First-principles data

Q: What does PET-OMat-S (machine-learned potential) give for Mn2NiGaAl4 (Pmmm)?
A: The conventional cell volume (8 atoms) is 109.5 Å³.

Task: estimate the r²SCAN result for TaNb3Se3S3 (Pm).
Answer: conventional cell volume 194.1 Å³ and number of formula units Z 1